DFT results

* NbMo4Si (Amm2): DFT-PBEsol conventional cell volume (Z = 2) 181.4 Å³
* CoCuGaAs (Pmn2_1, no. 31): DFT-PBE cell volume 114.0 Å³, number of formula units Z 2
* BaSF (C2/m, no. 12): SevenNet-0 (machine-learned potential) cell volume V (12 atoms) 280.8 Å³, volume per atom 23.40 Å³
* NaTaSe2 (P-6m2, no. 187): WC cell volume 80.40 Å³, number of atoms in the cell 4
* Ga2Se2S3 (C2/m, no. 12): r²SCAN+D4 cell volume V 319.2 Å³, number of atoms in the cell 14
* V2O3 (P-1, no. 2): r²SCAN+U volume of the unit cell 107.0 Å³, number of formula units Z 2
* Mg4Ti5SnO16 (Cm): r²SCANh cell volume V (52 atoms) 573.0 Å³
* Rb2SnBr4Cl2 (I4/mmm, no. 139): DFT-PBEsol unit-cell volume 573.9 Å³, number of formula units Z 2
* BaLuO6Br (P312, no. 149): PBEsol+D3 unit cell volume 139.8 Å³, number of atoms in the cell 9
* CdMn4Se4Te (Cm, no. 8): DFT-PBEsol (remark: not the ground state) unit cell volume (20 atoms) 527.4 Å³
* Ag2CdSnTe4 (I-42m): DFT (LDA) unit cell volume (16 atoms) 516.2 Å³, volume per atom 32.26 Å³
* BaSrAs (Imm2, no. 44): MACE-MPA-0 (machine-learned potential) unit cell volume (12 atoms) 434.9 Å³
* Rh5Ni (P4/mmm, no. 123): DFT (r2SCAN) cell volume V 79.22 Å³, number of formula units Z 1
* W3MoTe8 (Pm): PBE+D3(BJ) unit cell volume 295.5 Å³, number of atoms in the cell 12
* Bi2Sb2S3 (R-3m, no. 166): optB86b-vdW cell volume (hexagonal axes, Z = 3) 575.2 Å³
* Hf2CSb (P6_3/mmc, no. 194): DFT (r2SCAN) cell volume 138.6 Å³, number of atoms in the cell 8